ScZrSe$_{2}$ (space group Imm2)
functional: DFT (r2SCAN)
mean atoms-in-molecules (AIM) charge on Sc: 1.50 e
mean atoms-in-molecules (AIM) charge on Zr: 1.30 e
mean atoms-in-molecules (AIM) charge on Se: -1.40 e

Rb$_{4}$IBr$_{2}$Cl (space group Imma)
functional: r2SCAN+rVV10
mean atoms-in-molecules (AIM) charge on Rb: 0.84 e
mean atoms-in-molecules (AIM) charge on I: -0.80 e
mean atoms-in-molecules (AIM) charge on Br: -0.84 e
mean atoms-in-molecules (AIM) charge on Cl: -0.87 e

Ba2Fe2Si2C (space group C2/m)
functional: DFT (r2SCAN)
mean atoms-in-molecules (AIM) charge on Ba: 1.25 e
mean atoms-in-molecules (AIM) charge on Fe: 0.00 e
mean atoms-in-molecules (AIM) charge on Si: -0.65 e
mean atoms-in-molecules (AIM) charge on C: -1.19 e

C$_{10}$H$_{17}$AuCuN$_{6}$O (space group P$\bar{1}$)
functional: r2SCAN+rVV10
mean atoms-in-molecules (AIM) charge on Cu: 1.13 e
mean atoms-in-molecules (AIM) charge on Au: 0.83 e
mean atoms-in-molecules (AIM) charge on C: 0.53 e
mean atoms-in-molecules (AIM) charge on O: -1.17 e
mean atoms-in-molecules (AIM) charge on N: -1.24 e
mean atoms-in-molecules (AIM) charge on H: 0.08 e

Sr$_{2}$H$_{2}$IBr (space group P4mm)
functional: r2SCAN+rVV10
mean atoms-in-molecules (AIM) charge on Sr: 1.53 e
mean atoms-in-molecules (AIM) charge on H: -0.74 e
mean atoms-in-molecules (AIM) charge on I: -0.77 e
mean atoms-in-molecules (AIM) charge on Br: -0.81 e

TlNbH$_{2}$Cl$_{8}$ (space group P$\bar{1}$)
functional: r2SCAN+rVV10
mean atoms-in-molecules (AIM) charge on Tl: 0.82 e
mean atoms-in-molecules (AIM) charge on Nb: 2.46 e
mean atoms-in-molecules (AIM) charge on H: 0.36 e
mean atoms-in-molecules (AIM) charge on Cl: -0.50 e

Mn$_{3}$Ni$_{4}$Ga (space group I4/mmm)
functional: DFT (r2SCAN)
mean atoms-in-molecules (AIM) charge on Mn: 0.61 e
mean atoms-in-molecules (AIM) charge on Ni: -0.51 e
mean atoms-in-molecules (AIM) charge on Ga: 0.20 e

Ca$_{2}$PdZn$_{2}$P$_{3}$ (space group P6$_{3}$/mmc)
functional: DFT (r2SCAN)
mean atoms-in-molecules (AIM) charge on Ca: 1.45 e
mean atoms-in-molecules (AIM) charge on Pd: -0.57 e
mean atoms-in-molecules (AIM) charge on Zn: 0.63 e
mean atoms-in-molecules (AIM) charge on P: -1.20 e

Hf2CoB2 (space group Cmmm)
functional: DFT (r2SCAN)
mean atoms-in-molecules (AIM) charge on Hf: 1.61 e
mean atoms-in-molecules (AIM) charge on Co: -0.92 e
mean atoms-in-molecules (AIM) charge on B: -1.15 e

Th$_{2}$AuSi$_{3}$ (space group P$\bar{6}$m2)
functional: DFT (r2SCAN)
mean atoms-in-molecules (AIM) charge on Th: 1.76 e
mean atoms-in-molecules (AIM) charge on Au: -1.63 e
mean atoms-in-molecules (AIM) charge on Si: -0.63 e

Zr$_{2}$AgGa (space group Fm$\bar{3}$m)
functional: DFT (r2SCAN)
mean atoms-in-molecules (AIM) charge on Zr: 1.19 e
mean atoms-in-molecules (AIM) charge on Ag: -1.12 e
mean atoms-in-molecules (AIM) charge on Ga: -1.26 e

Cs$_{2}$RbInO$_{3}$ (space group C2/m)
functional: r2SCAN+rVV10
mean atoms-in-molecules (AIM) charge on Cs: 0.80 e
mean atoms-in-molecules (AIM) charge on Rb: 0.81 e
mean atoms-in-molecules (AIM) charge on In: 1.66 e
mean atoms-in-molecules (AIM) charge on O: -1.36 e

TaNbFe$_{4}$ (space group F$\bar{4}$3m)
functional: DFT (r2SCAN)
mean atoms-in-molecules (AIM) charge on Ta: 0.78 e
mean atoms-in-molecules (AIM) charge on Nb: 0.86 e
mean atoms-in-molecules (AIM) charge on Fe: -0.41 e

Tl$_{3}$Sc(BO$_{3}$)$_{2}$ (space group P$\bar{3}$m1)
functional: DFT (r2SCAN)
mean atoms-in-molecules (AIM) charge on Tl: 0.73 e
mean atoms-in-molecules (AIM) charge on Sc: 2.18 e
mean atoms-in-molecules (AIM) charge on B: 2.40 e
mean atoms-in-molecules (AIM) charge on O: -1.53 e

LaMgAg$_{2}$Au$_{4}$ (space group R$\bar{3}$m)
functional: DFT (r2SCAN)
mean atoms-in-molecules (AIM) charge on La: 1.71 e
mean atoms-in-molecules (AIM) charge on Mg: 1.63 e
mean atoms-in-molecules (AIM) charge on Ag: 0.03 e
mean atoms-in-molecules (AIM) charge on Au: -0.85 e

SrNiSn2 (space group Pnma)
functional: DFT (r2SCAN)
mean atoms-in-molecules (AIM) charge on Sr: 1.37 e
mean atoms-in-molecules (AIM) charge on Ni: -0.59 e
mean atoms-in-molecules (AIM) charge on Sn: -0.39 e

C$_{2}$H$_{3}$N$_{3}$S (space group P2$_{1}$/c)
functional: r2SCAN+rVV10
mean atoms-in-molecules (AIM) charge on C: 0.77 e
mean atoms-in-molecules (AIM) charge on H: 0.38 e
mean atoms-in-molecules (AIM) charge on N: -0.98 e
mean atoms-in-molecules (AIM) charge on S: 0.25 e

Y$_{2}$RhIr$_{3}$Si$_{4}$ (space group P$\bar{4}$m2)
functional: DFT (r2SCAN)
mean atoms-in-molecules (AIM) charge on Y: 1.79 e
mean atoms-in-molecules (AIM) charge on Rh: -0.99 e
mean atoms-in-molecules (AIM) charge on Ir: -1.69 e
mean atoms-in-molecules (AIM) charge on Si: 0.62 e

Sr$_{3}$Mg$_{7}$Ag$_{4}$ (space group C2/m)
functional: DFT (r2SCAN)
mean atoms-in-molecules (AIM) charge on Sr: 1.30 e
mean atoms-in-molecules (AIM) charge on Mg: 0.94 e
mean atoms-in-molecules (AIM) charge on Ag: -2.63 e

LaY2Se3 (space group Immm)
functional: r2SCAN+rVV10
mean atoms-in-molecules (AIM) charge on La: 1.45 e
mean atoms-in-molecules (AIM) charge on Y: 1.71 e
mean atoms-in-molecules (AIM) charge on Se: -1.63 e

SrTi$_{2}$O$_{5}$ (space group Cmcm)
functional: DFT (r2SCAN)
mean atoms-in-molecules (AIM) charge on Sr: 1.64 e
mean atoms-in-molecules (AIM) charge on Ti: 2.33 e
mean atoms-in-molecules (AIM) charge on O: -1.26 e